Simulation summary

Cs4MoF7 [C2/m, No. 12] by HSE → calculated smallest direct band-gap energy Eg,dir 3.92 eV